Computed values

Within PET-MAD-S 1.6 (machine-learned potential), BaH3In3Ra2Si3 in #146 is found to have a bulk modulus K of 43 GPa. Within PBEsol, LiPtVZn in #216 (at the lattice parameters of LiNbPtZn) is found to have a bulk modulus K of 103 GPa. wurtzite BeO in P63mc was studied in PBEsol, where its bulk modulus K equals 217 GPa. In the lab, it shows a bulk modulus of 224.4 GPa (ground-state structure, not zinc-blende). Li3SmBi2 in P-3m1 was studied in r²SCAN, where its bulk modulus K equals 41 GPa. ordered NaSr0.5Ca0.5Sb in #115 ((1,1) superlattice) was studied in PET-MAD-S 1.6 (machine-learned potential), where its bulk modulus K equals 27 GPa. PrNi4B in P6/mmm was studied in r²SCAN, where its bulk modulus K equals 161 GPa. Within PET-MAD, Reuss's bound at 300 K, on a structure that the potential relaxed and DFT didn't, cubic CdF2 is found to have a bulk modulus K of 103 GPa. As measured, it has a bulk modulus of 105.4 GPa (fluorite, 295 K, adiabatic, ultrasonic pulse). Within PET-OMAD-S+D3(BJ) (machine-learned potential), P2SSe2 in #12 (remark: doubtful: it relaxed to a cell whose proportions differ from the given one's by over 8%) is found to have a bulk modulus K of 43 GPa.